Crystal, Space group, Method, Volume of the conventional unit cell (hexagonal axes) [Å³], Number of atoms in the cell
rhombohedral ScInF6, R-3, r²SCAN+rVV10, 335.3, 24